First-principles data

When Ti6PtPb (F4132) is calculated with DFT-r2SCAN, the cell volume (Z = 8) is 1095 Å³.

We ran DFT-r2SCAN on Ge<sub>8</sub>S<sub>3</sub>Se<sub>4</sub>Te (R3m, #160) and found that its volume of the conventional unit cell (hexagonal axes) is 1121 Å³ and its number of atoms in the cell is 48.

When Ca<sub>2</sub>TaTe<sub>4</sub> (P-1, #2) is calculated with DFT-r2SCAN, the conventional cell volume is 1345 Å³ and the number of atoms in the cell is 42.

When diamond cubic Si (Fd-3m) is calculated with PET-OMAD-S (machine-learned potential), the unit-cell volume is 160.4 Å³ and the number of atoms in the cell is 8.

We ran DFT (LDA) on RuPt2NiSi4 (Pm) and found that its volume of the conventional unit cell is 108.8 Å³ and its number of formula units Z is 1.

We ran DFT-r2SCAN on Cd<sub>6</sub>MgS<sub>7</sub> (R3m, #160) and found that its cell volume V (hexagonal axes) is 1050 Å³ and its number of formula units Z is 3.

We ran DFT-HSE06 on MgZn2Te3 (Cc) and found that its conventional cell volume (24 atoms) is 733.4 Å³.

When Ta<sub>3</sub>SbS<sub>10</sub> (P4mm, #99) is calculated with SevenNet-l3i5 (machine-learned potential), the volume of the conventional unit cell is 558.0 Å³ and the number of formula units Z is 1.

We ran DFT-PBE on Mg<sub>2</sub>ZrSnO<sub>6</sub> (Fm-3m, #225) and found that its unit cell volume is 544.8 Å³, its number of formula units Z is 4 and its volume per atom is 13.62 Å³.

We ran DFT-PBE on hcp Ti and found that its cell volume V is 34.77 Å³, its number of atoms in the cell is 2 and its volume per atom is 17.39 Å³.

We ran r²SCAN+D4 on zinc-blende CdSe (F-43m) and found that its unit cell volume is 228.7 Å³, its number of atoms in the cell is 8 and its volume per atom is 28.59 Å³.

When MgSb<sub>2</sub>F<sub>8</sub> (C2/m, #12) is calculated with rVV10, the unit cell volume (Z = 2) is 317.3 Å³.